Simulation summary

## tetragonal ordered Mg0.5Zn0.5Ir2Ga (101) in P4/mmm, terminated by 2 Ir over 2 Ga
DFT-r2SCAN results
electron work function: 5.09 eV

## rhombohedral ordered Mg0.75Cd0.25Br2 in R-3m
r²SCAN+rVV10 results
electric field gradient Vzz at Mg: 0.147 ×10²¹ V/m²
electric field gradient asymmetry η at the magnesium nucleus: 0.82
Mg quadrupolar coupling constant CQ (absolute value): 0.709 MHz
Mg NQR frequency ν_NQR (highest line): 0.193 MHz
electric field gradient Vzz at Cd: 1.09 ×10²¹ V/m²
electric field gradient asymmetry η at the cadmium nucleus: 0.00

## orthorhombic GeSi5 in Imm2, +3% uniaxial strain parallel to [001]
MACE-MPA-0 (machine-learned potential) results
V/N: 21.1 Å³ per atom

## tetragonal Na2PtH4 in I4/mmm
DFT-r2SCAN results
valence-band separation Ev1 − Ev2: 0.42 eV

## Ca3GeF2 in Cmcm
DFT-r2SCAN results
ΔHf: -2.42 eV/atom

## orthorhombic Sc4GaSbO in Cmcm
DFT-r2SCAN results
Sb quadrupolar coupling constant CQ (absolute value): 44.7 MHz
Sb NQR frequency ν_NQR (highest line): 13.4 MHz
electric field gradient Vzz at O: 3.52 ×10²¹ V/m²
electric field gradient asymmetry η at the oxygen nucleus: 0.01
O quadrupolar coupling constant CQ (absolute value): 2.18 MHz
O NQR frequency ν_NQR (highest line): 0.653 MHz

## rhombohedral SnClF3 in R-3
r²SCAN+rVV10 shifted to the HSE06 gap results
direct-transition absorption onset at α = 1 × 10⁴ cm⁻¹: 3.97 eV
calculated absorption threshold measured from the band-gap energy: 0.18 eV
direct-transition absorption onset at α = 10 × 10⁴ cm⁻¹: 5.71 eV
direct-transition absorption coefficient α(589 nm): 0.00 per μm
ideal PCE at 0.5 μm absorber thickness (direct transitions only): 0.0 %

## monoclinic Ba4AsSBr2 in P2/m
r²SCAN+rVV10 results
S quadrupolar coupling constant CQ (absolute value): 1.74 MHz
S NQR frequency ν_NQR (highest line): 0.976 MHz

## tetragonal TiMo7 in P4/mmm
PET-OMat-S (machine-learned potential) results
V/N: 15.7 Å³ per atom

## orthorhombic MgMoTeO6 (magnesium tellurite molybdate) in P21212, (001) surface, terminated by 2 O over Mo, from the bulk band edges
DFT-HSE06 results
surface electron affinity: 4.58 eV

## monoclinic Hf2TiNi2Pd2As4 in Pm, 300 K
DFT-r2SCAN results
cubic force at classical thermal amplitudes (% of harmonic): 18
percent 4-phonon contribution to τ⁻¹ of heat-carrying phonons: 3
percentage of lattice thermal conductivity from wave-like tunnelling: 3

## C2/c Pd5B2(100) on Cmcm MgTi2O5(001)
r²SCAN+rVV10 results
remark: this method failed a lab check: work of separation
ideal work of separation: 1.36 J m-2